Computed values

crystal & symmetry & functional & volume of the unit cell [Å³] & number of formula units Z \\
\hline
K2Au2SnS4 & P-1 & vdW-DF3-opt2 & 477.0 & 2 \\